First-principles data

Compound, Space group, Theory, Result
inverse perovskite Ba3GeO, Pnma, r²SCAN+rVV10, hole mass parallel to the c-axis 0.48 m_0; hole effective mass along the a axis 0.76 m_0; hole effective mass along b 0.77 m_0
AgBiOSe, P4/nmm, r2SCAN, hole effective mass in the ab plane 0.48 m_0; hole mass parallel to the c-axis 1.0 m_0
Na2Te2O7, Imma, r2SCAN, hole effective mass along b 2.8 m_0; hole mass parallel to the c-axis 7.6 m_0; hole effective mass along the a axis 17 m_0
FeO12V5, P1, r²SCAN+U, mh* at 6° from [011] 1.5 m_0; mh* at 4° from [01−1] 2.0 m_0; hole eff. mass (6° from bc-plane normal) 13 m_0